Calculated properties

PrZnSbO [P4/nmm] / r2SCAN meta-GGA / volume of the conventional unit cell: 169.4 Å³ / number of atoms in the cell: 8
GeO₂ [P3̄m1] / r2SCAN+U / volume of the conventional unit cell (Z = 1): 34.32 Å³
W4Mo [P-1] / HSE06 hybrid DFT / volume of the conventional unit cell: 78.72 Å³ / number of formula units Z: 1
AgCuAl₂ [Pmm2] / PET-MAD-S 1.6 (machine-learned potential) / volume of the conventional unit cell: 59.94 Å³ / number of formula units Z: 1
Ba₈ZnGa₂ [C2/m] / r2SCAN meta-GGA / volume of the conventional unit cell: 954.3 Å³ / number of formula units Z: 2
Sc₂OS₂ [P4/nmm] / r2SCAN+D3(BJ) / volume of the conventional unit cell: 170.0 Å³ / number of formula units Z: 2 / volume per atom: 17.00 Å³
Zr₂CrN [R3̄m] / SevenNet-0 (machine-learned potential) / volume of the conventional unit cell (hexagonal axes, 12 atoms): 195.8 Å³
LaYBiSc₃O₉ [Cm] / r2SCAN meta-GGA / volume of the conventional unit cell: 399.0 Å³ / number of formula units Z: 2